Computed values

With PET-OMAD-S (machine-learned potential), we obtain for In₄Te₂SeS (Cm, No. 8) a cell volume of 451.0 Å³ and a number of atoms in the cell of 16.
Calculations on bismuth orthoborate (BiBO₃) (R3̄c, No. 167) with DFT (r2SCAN) yield a unit cell volume (hexagonal axes, 30 atoms) of 391.2 Å³.
Calculations on In₂PAs (P3m1, No. 156) with DFT (PBEsol) yield a conventional cell volume (4 atoms) of 107.1 Å³.
Calculations on Rb₃Cr₅O₉ (P31m, No. 157) with PBE+U yield a unit cell volume of 424.0 Å³, a number of atoms in the cell of 17 and a volume per atom of 24.94 Å³.
With MACE-MPA-0 (machine-learned potential), we obtain for In2Te2S (Cm) a volume of the conventional unit cell (Z = 2) of 340.4 Å³.
With DFT (r2SCAN), we obtain for Na₂TiWO₆ (P4mm, No. 99) a unit-cell volume (Z = 1) of 116.3 Å³.
With PET-OMat-S (machine-learned potential), we obtain for P₂S₂Se (Immm, No. 71) a unit cell volume of 189.9 Å³ and a number of atoms in the cell of 10.
With hybrid DFT (HSE06), we obtain for Sn4Ge4TeSSe6 (Pm) a volume of the conventional unit cell of 414.9 Å³ and a number of formula units Z of 1.
Calculations on FeCoP₂ (P2₁/c, No. 14) with DFT (r2SCAN) yield a volume of the unit cell (Z = 4) of 178.7 Å³.
Calculations on palladium monoantimonide (PdSb) (Pm3̄m, No. 221) with DFT (r2SCAN) yield a conventional cell volume of 38.98 Å³ and a number of atoms in the cell of 2.
With DFT (r2SCAN), we obtain for Y₄CoAg₃ (P4/mmm, No. 123) a volume of the unit cell of 182.2 Å³ and a number of atoms in the cell of 8.
With DFT (PBE), we obtain for SrSc₂TiO₆ (R32, No. 155) a cell volume V (hexagonal axes, Z = 3) of 390.1 Å³.
Calculations on Nb₇Rh (I4/mcm, No. 140) with DFT (PBE) yield a volume of the conventional unit cell (32 atoms) of 574.7 Å³.
Calculations on K₄NiPdS₄ (C2/m, No. 12) with DFT (PBEsol) yield a cell volume V (20 atoms) of 456.0 Å³.
Calculations on Li₂TaNbO₆ (Pmm2, No. 25) with DFT (PBEsol) yield a unit cell volume of 123.4 Å³ and a number of formula units Z of 1.
Calculations on CuAu-I-type Ga₂SbAs with PBE+D3(BJ) yield a conventional cell volume (4 atoms) of 105.3 Å³.
Calculations on Cu2SnSSe2 (Cmc21) with PET-OMat-S (machine-learned potential) yield a unit-cell volume of 547.8 Å³, a number of atoms in the cell of 24 and a volume per atom of 22.82 Å³.
With r²SCAN+U, we obtain for Li₂BaMnV₂O₈ (P3̄, No. 147) a cell volume (Z = 1) of 174.6 Å³.
With PET-OMAD-S (machine-learned potential), we obtain for AgCuZnSiTe₄ (I4̄, No. 82) a volume of the conventional unit cell of 442.6 Å³ and a number of atoms in the cell of 16.
Calculations on Ca₃AlO₄F (I4/mcm, No. 140) with DFT (PBEsol) yield a unit-cell volume (36 atoms) of 430.1 Å³ and a volume per atom of 11.95 Å³.
Calculations on BePb₄SSe₄ (R3m, No. 160) with DFT (PBEsol) yield a unit cell volume (hexagonal axes) of 920.8 Å³, a number of atoms in the cell of 30 and a volume per atom of 30.69 Å³.
Calculations on Sc₂CuGa₈ (P4/mmm, No. 123) with PET-OMat-S (machine-learned potential) yield a unit cell volume (11 atoms) of 191.1 Å³ and a volume per atom of 17.37 Å³.
Calculations on KSrMo8O12 (P4/m) with DFT (r2SCAN) yield a unit cell volume of 262.9 Å³ and a number of atoms in the cell of 22.
Calculations on B₄O₅S (P1, No. 1) with r²SCAN+rVV10 yield a unit cell volume of 124.8 Å³, a number of atoms in the cell of 10 and a volume per atom of 12.48 Å³.
With r²SCAN+D3(BJ), we obtain for SnTiPtSe₆ (P3̄1c, No. 163) a unit cell volume of 429.3 Å³ and a number of formula units Z of 2.
Calculations on YAP (yttrium monoaluminate) with SCAN yield a unit-cell volume (Z = 4) of 202.6 Å³.
With r²SCAN+U, we obtain for orthorhombic indium orthovanadate a volume of the conventional unit cell (24 atoms) of 325.4 Å³ and a volume per atom of 13.56 Å³.
With DFT (r2SCAN), we obtain for MnZnCu₂Te₄ (P4̄2m, No. 111) (remark: not the ground state) a unit cell volume (8 atoms) of 207.2 Å³.
With DFT (r2SCAN), we obtain for Nb₃WPt₈ (Immm, No. 71) a cell volume V (24 atoms) of 385.0 Å³.
With DFT (r2SCAN), we obtain for Sr2CuGe (P21/m) a unit cell volume (Z = 2) of 233.6 Å³ and a volume per atom of 29.20 Å³.
With MACE-MPA-0 (machine-learned potential), we obtain for Sc₃P₂Se (Immm, No. 71) a volume of the conventional unit cell of 230.7 Å³, a number of formula units Z of 2 and a volume per atom of 19.23 Å³.
With DFT (r2SCAN), we obtain for VW₂ReB₄ (Pmm2, No. 25) a volume of the conventional unit cell of 79.28 Å³, a number of formula units Z of 1 and a volume per atom of 9.910 Å³.